With r²SCAN+rVV10 with HSE06 band edges, we obtain for BeSiN2(100) [Pna21] deposited on ZrSiO4(110) [I41/amd] a valence offset (film less substrate) of 3.50 eV and a conduction offset (film less substrate) of 3.51 eV.
Calculations on CdSiAs2(110) [I-42d] deposited on Ge(110) [Fd-3m] with HSE06 (remark: not checked against measurements) yield a valence offset (film less substrate) of -0.79 eV and a conduction offset (film less substrate) of -0.04 eV.
Calculations on AgGaTe2(103) [I-42d] deposited on BaO(100) [Fm-3m] with r²SCAN+rVV10 with HSE06 band edges yield a valence offset (film less substrate) of 0.564 eV and a conduction offset (film less substrate) of -1.60 eV.
With r²SCAN+rVV10 with HSE06 band edges, we obtain for GaN(110) [F-43m] deposited on SrMg2Bi2(10-11) [P-3m1] a valence offset (film less substrate) of -2.24 eV and a conduction offset (film less substrate) of 0.200 eV.
Calculations on NaYS2(0001) [R-3m] deposited on In4Sn3O12(001) [P-1] with r²SCAN+rVV10 with HSE06 band edges yield a valence offset (film less substrate) of 1.83 eV and a conduction offset (film less substrate) of 2.23 eV.
With r²SCAN+rVV10 with HSE06 band edges, we obtain for InSe(0001) [P-6m2] deposited on PbS(111) [Fm-3m] a valence offset (film less substrate) of -1.05 eV.
Calculations on BiFeO3(11-20) [R3c] deposited on AlSb(110) [F-43m] with r²SCAN+rVV10 with HSE06 band edges yield a valence offset (film less substrate) of -2.26 eV and a conduction offset (film less substrate) of -0.43 eV.
With r²SCAN+rVV10 with HSE06 band edges, we obtain for MgGeP2(001) [I-42d] deposited on K3P(10-11) [P63/mmc], lattice match 2 a valence offset (film less substrate) of -0.356 eV and a conduction offset (film less substrate) of 0.857 eV.
With r²SCAN+rVV10 with HSE06 band edges, we obtain for ZnS(10-10) [P63mc] [4H polytype] deposited on LiF(100) [Fm-3m] a valence offset (film less substrate) of 3.79 eV and a conduction offset (film less substrate) of -4.62 eV.
With r²SCAN+rVV10 with HSE06 band edges, we obtain for SiC2N4(110) [Pn-3m] deposited on HfSe2(0001) [P-3m1] a valence offset (film less substrate) of -3.05 eV and a conduction offset (film less substrate) of 1.52 eV.
With r²SCAN+rVV10 with HSE06 band edges, we obtain for MgMoN2(0001) [P63/mmc] deposited on OsP2(010) [Pnnm], lattice match 2 a valence offset (film less substrate) of 0.954 eV and a conduction offset (film less substrate) of 0.856 eV.
Calculations on NaInS2(10-14) [R-3m] deposited on SnO2(100) [P42/mnm] with r²SCAN+rVV10 with HSE06 band edges yield a valence offset (film less substrate) of 2.50 eV and a conduction offset (film less substrate) of 2.45 eV.
Calculations on Nb2O5(100) [C2/c] deposited on SrCO3(100) [Pnma] with r²SCAN+rVV10 with HSE06 band edges yield a valence offset (film less substrate) of -0.494 eV and a conduction offset (film less substrate) of -2.79 eV.
Calculations on InGaP2(100) [P-4m2] [zincblende (110)] deposited on Na2Se(111) [Fm-3m], lattice match 2 with r²SCAN+rVV10 with HSE06 band edges yield a valence offset (film less substrate) of 0.865 eV and a conduction offset (film less substrate) of -0.301 eV.
Calculations on Cmc21 SrBi2Ta2O9(100) on I-42m Ag2ZnSnS4(001) with r²SCAN+rVV10 with HSE06 band edges yield a valence offset (film less substrate) of -2.63 eV and a conduction offset (film less substrate) of -0.22 eV.
With r²SCAN+rVV10 with HSE06 band edges, we obtain for R-3 ZnGeO3(0001) on P42/nmc ZrO2(001) a valence offset (film less substrate) of 1.13 eV and a conduction offset (film less substrate) of -0.10 eV.
Calculations on P-3m1 Sm2O2Se(01-11) on P42/mnm SnO2(100) with r²SCAN+rVV10 with HSE06 band edges (remark: 4f levels left out) yield a valence offset (film less substrate) of 2.76 eV and a conduction offset (film less substrate) of 2.88 eV.
Calculations on Sb2Te3(0001) [R-3m] deposited on NaBiO3(0001) [R-3] with r²SCAN+rVV10 with HSE06 band edges yield a valence offset (film less substrate) of 2.68 eV and a conduction offset (film less substrate) of 0.258 eV.
Calculations on LaAlO3(110) [Pm-3m] deposited on HfPdSn(110) [F-43m], lattice match 2 with r²SCAN+rVV10 with HSE06 band edges yield a valence offset (film less substrate) of -4.11 eV and a conduction offset (film less substrate) of 0.182 eV.
Calculations on PbSe(100) [Fm-3m] deposited on RbCl(100) [Fm-3m] with r²SCAN+rVV10 with HSE06 band edges yield a valence offset (film less substrate) of 3.02 eV.
Calculations on RbCl(100) [Fm-3m] deposited on In2O3(100) [Ia-3] with r²SCAN+rVV10 with HSE06 band edges yield a valence offset (film less substrate) of -0.49 eV and a conduction offset (film less substrate) of 3.20 eV.
With r²SCAN+rVV10 with HSE06 band edges, we obtain for ZrS2(0001) [P-3m1] deposited on CeO2(111) [Fm-3m] a valence offset (film less substrate) of -0.219 eV and a conduction offset (film less substrate) of -2.03 eV.
With r²SCAN+rVV10 with HSE06 band edges, we obtain for Pnma SnS(100) on P63mc CdS(10-10) (remark: this method missed its lab check) a valence offset (film less substrate) of 1.08 eV and a conduction offset (film less substrate) of 0.12 eV. Experiment gives the interface of SnS with CdS a valence band offset of 1.34 eV (SnS's edge is the higher, film, electrodeposited SnS on chemical bath CdS, XPS) and a conduction band offset of 0.49 eV (SnS's edge is the higher, film, chemical bath SnS; from valence offset and gaps, XPS).
Calculations on PbS(111) [Fm-3m] deposited on CdS(0001)A [P63mc] with r²SCAN+rVV10 with HSE06 band edges yield a valence offset (film less substrate) of 1.63 eV.